Simulation summary

BaCaMgAs$_2$ in Cmc2$_1$, no. 36
functional: r2SCAN+rVV10 and r2SCAN
remark: signs depend on the cell's orientation
piezoelectric tensor component e$_{15}$: 0.09 C m⁻²
piezoelectric tensor component e$_{24}$: 0.23 C m⁻²
piezoelectric tensor component e$_{31}$: -0.10 C m⁻²
piezoelectric tensor component e$_{32}$: 0.53 C m⁻²
piezoelectric tensor component e$_{33}$: -0.60 C m⁻²

NaLi$_2$AsO$_4$ in Pmn2$_1$, no. 31
functional: r2SCAN meta-GGA
remark: signs depend on the cell's orientation
piezoelectric tensor component e$_{15}$: 0.21 C m⁻²
piezoelectric tensor component e$_{24}$: 0.30 C m⁻²
piezoelectric tensor component e$_{31}$: 0.42 C m⁻²
piezoelectric tensor component e$_{32}$: 0.23 C m⁻²
piezoelectric tensor component e$_{33}$: -0.73 C m⁻²

IrAsTe in P2$_1$3, no. 198
functional: r2SCAN meta-GGA
remark: signs depend on the cell's orientation
piezoelectric tensor component e$_{14}$: 0.14 C m⁻²

Y4O4Se3 in Amm2
functional: r2SCAN meta-GGA
remark: signs depend on the cell's orientation
piezoelectric tensor component e$_{15}$: 1.24 C m⁻²
piezoelectric tensor component e$_{24}$: -0.13 C m⁻²
piezoelectric tensor component e$_{31}$: 0.10 C m⁻²
piezoelectric tensor component e$_{32}$: -0.06 C m⁻²
piezoelectric tensor component e$_{33}$: 0.02 C m⁻²

Cd$_2$GeSiP$_4$ in I$\bar{4}$, no. 82
functional: r2SCAN meta-GGA
remark: signs depend on the cell's orientation
piezoelectric tensor component e$_{14}$: 0.16 C m⁻²
piezoelectric tensor component e$_{15}$: 0.03 C m⁻²
piezoelectric tensor component e$_{31}$: -0.01 C m⁻²
piezoelectric tensor component e$_{36}$: -0.03 C m⁻²

Cu2BeGeS4 in I-42m
functional: r2SCAN meta-GGA
remark: signs depend on the cell's orientation
piezoelectric tensor component e$_{14}$: -0.07 C m⁻²
piezoelectric tensor component e$_{36}$: -0.05 C m⁻²

SrLaMnTaO$_6$ in Pc, no. 7
functional: r2SCAN+U and HSE06
remark: signs depend on the cell's orientation
piezoelectric tensor component e$_{31}$: 0.03 C m⁻²
piezoelectric tensor component e$_{32}$: -0.18 C m⁻²
piezoelectric tensor component e$_{33}$: -0.36 C m⁻²
piezoelectric tensor component e$_{35}$: -0.02 C m⁻²

SrLaFeO$_4$ in I4mm, no. 107
functional: r2SCAN+U and HSE06
remark: signs depend on the cell's orientation
piezoelectric tensor component e$_{15}$: 0.61 C m⁻²
piezoelectric tensor component e$_{31}$: 0.66 C m⁻²
piezoelectric tensor component e$_{33}$: -1.46 C m⁻²

magnesium tantalate in P321, no. 150
functional: r2SCAN meta-GGA
remark: signs depend on the cell's orientation
piezoelectric tensor component e$_{11}$: 0.01 C m⁻²
piezoelectric tensor component e$_{14}$: 0.71 C m⁻²

wurtz-kesterite Li$_2$CoSnS$_4$
functional: r2SCAN and PBEsol+U
remark: signs depend on the cell's orientation
piezoelectric tensor component e$_{11}$: -0.22 C m⁻²
piezoelectric tensor component e$_{12}$: 0.13 C m⁻²
piezoelectric tensor component e$_{13}$: 0.13 C m⁻²
piezoelectric tensor component e$_{15}$: 0.05 C m⁻²
piezoelectric tensor component e$_{24}$: -0.06 C m⁻²
piezoelectric tensor component e$_{26}$: 0.10 C m⁻²

CaVSi$_2$O$_7$ in C2, no. 5
functional: r2SCAN+U and HSE06
remark: signs depend on the cell's orientation
piezoelectric tensor component e$_{14}$: 0.77 C m⁻²
piezoelectric tensor component e$_{16}$: 0.34 C m⁻²
piezoelectric tensor component e$_{21}$: -0.15 C m⁻²
piezoelectric tensor component e$_{22}$: -0.26 C m⁻²
piezoelectric tensor component e$_{23}$: -0.47 C m⁻²
piezoelectric tensor component e$_{25}$: 0.19 C m⁻²

ZnIn$_2$Te$_3$Se in P1, no. 1
functional: r2SCAN+rVV10 and r2SCAN
remark: signs depend on the cell's orientation
piezoelectric tensor component e$_{31}$: -0.04 C m⁻²
piezoelectric tensor component e$_{32}$: 0.03 C m⁻²
piezoelectric tensor component e$_{33}$: 0.02 C m⁻²
piezoelectric tensor component e$_{34}$: -0.01 C m⁻²
piezoelectric tensor component e$_{35}$: -0.01 C m⁻²
piezoelectric tensor component e$_{36}$: -0.16 C m⁻²